| formula | space group | functional | result |
|---|---|---|---|
| Sr2AgAu6Al | #12 | DFT-r2SCAN | mean Bader charge (Sr) 1.50 e; mean Bader charge (Ag) -0.06 e; mean Bader charge (Au) -0.81 e; mean Bader charge (Al) 1.93 e |
| RbCeON | #160 | DFT-r2SCAN | mean Bader charge (Rb) 0.78 e; mean Bader charge (Ce) 2.11 e; mean Bader charge (O) -1.32 e; mean Bader charge (N) -1.57 e |
| KInZrF6 | #163 | DFT-r2SCAN | mean Bader charge (K) 0.91 e; mean Bader charge (In) 0.97 e; mean Bader charge (Zr) 2.86 e; mean Bader charge (F) -0.79 e |
| Co2RhS4 | #74 | DFT-r2SCAN | mean Bader charge (Co) 0.85 e; mean Bader charge (Rh) 0.62 e; mean Bader charge (S) -0.58 e |
| C9H19Cl2N3O5Pt | P-1 | r²SCAN+rVV10 | mean Bader charge (N) -1.17 e; mean Bader charge (H) 0.19 e; mean Bader charge (Pt) 1.38 e; mean Bader charge (C) 0.61 e; mean Bader charge (O) -1.20 e; mean Bader charge (Cl) -0.45 e |
| MgTiCo2 | #225 | DFT-r2SCAN | mean Bader charge (Mg) 1.56 e; mean Bader charge (Ti) 1.24 e; mean Bader charge (Co) -1.40 e |
| Nd4N2Se3 | #15 | DFT-r2SCAN | mean Bader charge (Nd) 1.89 e; mean Bader charge (N) -1.74 e; mean Bader charge (Se) -1.35 e |
| Li5ScPd6 | Cmmm | DFT-r2SCAN | mean Bader charge (Li) 0.85 e; mean Bader charge (Sc) 1.58 e; mean Bader charge (Pd) -0.97 e |
| IrAl3 | Cmcm | DFT-r2SCAN | mean Bader charge (Ir) -4.39 e; mean Bader charge (Al) 1.46 e |
| KInS2 | R-3m | DFT-r2SCAN | mean Bader charge (K) 0.80 e; mean Bader charge (In) 1.45 e; mean Bader charge (S) -1.13 e |
| LaRuP2 | #11 | DFT-r2SCAN | mean Bader charge (La) 1.63 e; mean Bader charge (Ru) -0.21 e; mean Bader charge (P) -0.71 e |
| InVF6 | #148 | r²SCAN+U | mean Bader charge (In) 2.25 e; mean Bader charge (V) 2.16 e; mean Bader charge (F) -0.74 e |